Simulation summary

formula  symmetry  functional  remark  magnetic moment per formula unit [μB]
NaBa3Ru2O9  P63/mmc  WC  not the ground state  0.00
Co3Pt4Cu5  P3m1  DFT (r2SCAN)  another spin order may be lower  6.09
Li4RhGeO6  C2  DFT (r2SCAN)  -  0.00
Al₂TlRbTe₄  No. 97  r²SCAN+rVV10  -  0.00
CrKRbO₃  No. 64  PBE+U  -  0.00
Na3SeS2  P321  r²SCAN+rVV10  -  0.00
Rh₆Sm₂BC  No. 225  LDA+U  another spin order may be lower  10.25
VTa₃O₈  No. 8  DFT (r2SCAN)  -  0.00